Simulation summary

- MgB2C2 (No. 64), vanadium replacing Mg, Wyckoff position 8d at (0.15, 0, 0), chemical potential limit that minimizes the defect formation energy: r²SCAN with HSE06 band edges defect formation enthalpy with the Fermi energy at midgap 1.14 eV
- antiperovskite Li3OBr (Pm-3m): r²SCAN average QTAIM charge of Li 0.89 e, average QTAIM charge of O -1.73 e, average QTAIM charge of Br -0.95 e
- Ag5Ba (No. 216): r²SCAN unscreened free-carrier plasma energy ħω_p 3.89 eV, energy of the lowest-lying plasmon 9.21 eV, localized surface plasmon resonance quality factor −ε1/ε2 at 633 nm 0.66, percentage of solar radiation absorbed by an opaque slab 36 %, daylight transmittance of a 10 nm film 39 %, average interband ε₂ between 800 and 2500 nm 32
- CrTi5P6O24 (No. 1): r²SCAN+U shifted to the HSE06 gap energy at which direct absorption first reaches 10 per micrometre 1.34 eV, theoretical maximum power conversion efficiency of a 0.5 μm thick solar cell from direct absorption 24.3 %
- Au2Al2Sn (P63/mmc): r²SCAN ε″ (interband, 0.5 eV) 35, ε″ (interband, 0.75 eV) 35, ε″ (interband, 1 eV) 44, ε″ (interband, 1.25 eV) 29, ε″ (interband, 1.5 eV) 27, ε″ (interband, 2 eV) 29
- CuGdOSe (No. 129): r²SCAN root-mean-square displacement of Gd along one axis at 298 K 0.079 Å, root-mean-square displacement of Cu along one axis at 298 K 0.146 Å, root-mean-square displacement of O along one axis at 298 K 0.082 Å, root-mean-square displacement of Se along one axis at 298 K 0.100 Å
- AgRbS (No. 194): SCAN mh* (harmonic average over directions) 0.232 m0
- InSb2Se (No. 12): r²SCAN+rVV10 shear modulus of elasticity 11.9 GPa, modulus of elasticity in tension 28.8 GPa, Poisson's ratio ν 0.21, mass density 5.81 g cm⁻³, B 10.0 GPa, AU 5.6
- GaN/Al0.375Ga0.625N on Al0.5625Ga0.4375N(0001): HSE06 + spin-orbit coupling Ec(Al0.375Ga0.625N) - Ec(GaN) 0.437 eV, calculated Eg(GaN) 3.293 eV, calculated Eg(Al0.375Ga0.625N) 4.073 eV
- CdAu3 (No. 139): r²SCAN calculated band-gap energy (incl. SOC) 0.00 eV
- Mg2Li3SbS6 (No. 12): r²SCAN shifted to the HSE06 gap refractive index at 589 nm at 31° to the c axis 2.61, refractive index at 589 nm in a direction 12° from the a axis 2.71, refractive index along the b axis at 589 nm 2.73
- Ag2RbSbS4 (No. 154): revPBE+D3 E_form -0.36 eV per atom